DFT results

[r²SCAN] Ca4PdO6 (space group R-3c): volume of the conventional unit cell (hexagonal axes) = 840.4 Å³, number of formula units Z = 6
[EAM (force field)] CoPt2Fe (space group P4/mmm, no. 123): volume of the conventional unit cell = 51.38 Å³, number of formula units Z = 1, volume per atom = 12.84 Å³
[HSE06+D3] Tl2SnCl4F2 (space group I4/mmm): volume of the conventional unit cell (Z = 2) = 482.8 Å³
[GGA-PBE] HfSnS4 (space group P21/c): volume of the conventional unit cell (12 atoms) = 275.3 Å³